compound, space group, system, theory, result
NScTi2Zn, P4/mmm, -, r2SCAN, mass density 4.99 g cm⁻³
CrO6Y2, I-42m, -, HSE06, calculated Eg^dir 3.96 eV; calculated band gap in the presence of spin-orbit coupling 3.69 eV
NbNi2Ta3, Cmmm, "(1 1 2) surface plane, no spin", r2SCAN, electron work function 4.2 eV
CoInTiS3, P21/m, -, r2SCAN, electron effective mass along b 0.90 m₀; conduction-band effective mass along the [101] axis 2.7 m₀; effective mass mn* for electrons 15° away from [10−1] 10 m₀
BaSnGe3O9, P-6c2, -, r2SCAN, electric field gradient Vzz at Ba 13.9 ×10²¹ V/m²; EFG asymmetry parameter η at the Ba site 0.00; Ba quadrupolar coupling magnitude 79.4 MHz; frequency of the uppermost Ba NQR line 39.7 MHz; electric field gradient Vzz at Sn -0.76 ×10²¹ V/m²; EFG asymmetry parameter η at the Sn site 0.00
As2Pd2Yb, I4/mmm, -, r2SCAN, plasma frequency 4.38 eV; rms band velocity at the Fermi level 5.41 ×10⁵ m/s; figure of merit ρ0λ 14.1 ×10⁻¹⁶ Ω m²; minimum unscreened plasma frequency 3.95 eV; Drude plasma energy (maximum over directions) 5.13 eV; resistivity–mean free path product along the best axis 10.5 ×10⁻¹⁶ Ω m²
H4N2O2S, Fdd2, -, r2SCAN+rVV10, pressure coefficient of the band gap dE_g/dP 106 meV/GPa; calculated dE_g/d ln V -2.27 eV; calculated direct-gap volume deformation potential aV -2.31 eV; bulk modulus −V(∂P/∂V) 21.5 GPa
AsCo2Te2, P63/mmc, "free-standing 2D crystal, 4 layers", rVV10, cleaving energy 0.6 J/m²